Calculated properties

Within PBE0, the calcium magnesium selenide CaMgSe₂ (P4/mmm) (remark: doubtful: it includes the strain energy of another functional's geometry) is found to have an E_mix (ref. MgSe and CaSe, both Fm-3m) of 69.63 meV atom⁻¹.